{"compound": "Ca3In11", "space_group": "Immm, no. 71", "method": "DFT-r2SCAN", "formation energy per atom [eV atom⁻¹]": -0.35}